1. AlBr6Ca (Fm-3m): LDA unit cell volume 1131 Å³, number of atoms in the cell 32
2. BaCaS2 (R-3m): r²SCAN-L conventional cell volume (hexagonal axes) 328.9 Å³, number of formula units Z 3, volume per atom 27.41 Å³